DFT results

Calculations on C4H6N11NaO2 [C2/c] with r²SCAN+rVV10 yield an electron effective mass m$_n$* (density of states) of 6.1 m_e, a conduction band effective density of states N$_c$ at 300 K of 3.8e+20 cm^-3, an energy difference between the first and second conduction bands of 0.00 eV, an effective mass (holes) of 3.2 m_e, a m$_h$* (DOS) of 3.1 m_e and an effective density of states at the valence band edge at 300 K of 1.4e+20 cm^-3.

Calculations on Sr3Ca [C2/m] with r2SCAN meta-GGA yield a ρ × λ (worst axis) of 49.0 ×10⁻¹⁶ Ω m².

Calculations on MnCoP$_2$ [#26] with r2SCAN meta-GGA yield a magnetization M of 0.00 Bohr magnetons per atom.

Calculations on YFe [P63/mmc] with r²SCAN with spin–orbit coupling yield an yttrium orbital moment m$_{orb}$ for S ∥ c of -0.001 μB.

Calculations on Zr (10$\bar{1}$1) [P6$_3$/mmc] deposited on YPO$_4$ (110) [I4$_1$/amd] with r²SCAN+rVV10 (remark: this method failed a lab check: work of separation) yield a work per unit area to separate the interface into two free surfaces of 1.48 J/m^2.

Calculations on Ti15WS32 [R-3m] with r2SCAN meta-GGA (remark: the magnetic order is undecided) yield a maximum on-site magnetic moment of 0.43 μB, a volume magnetization μ$_{0M}$ of 0.01 T, a magnitude of the spin polarisation of the Fermi-level density of states of 31 % and a ferromagnetic stabilization energy relative to the lowest competing magnetic order of 3 meV per magnetic atom.

Calculations on IrRhP$_2$S$_2$ [#4] with r²SCAN-L yield a mixing enthalpy with respect to P213 IrPS and P213 RhPS of -0.481 meV per atom.

Calculations on H2S3 [Fdd2] with r²SCAN+D4 yield a lattice energy U$_L$ of 53.6 kJ/mol.

Calculations on LiSrLa7Co2O16 [P1] with r²SCAN+U yield an E$_f$ of -3.06 eV per atom.

With r²SCAN with HSE06 band edges, we obtain for V on Li's site in LiInMo3O8 [P3m1] (in the growth that favours it most) (remark: further charges may be stable) a ΔH$_f$ (E$_F$ = E$_{VBM}$ + E$_g$/2) of 0.65 eV.

With r²SCAN+rVV10, we obtain for HgCd$_4$S$_2$Te$_3$ [#160] (remark: doubtful: it includes the strain energy of another functional's geometry) an E$_f$ of -0.52 eV per atom.

Calculations on Cs$_2$NaGaCl$_6$ [#225] with PET-OMAD-S (machine-learned potential) yield a volume per atom of 27.1 Å3/atom.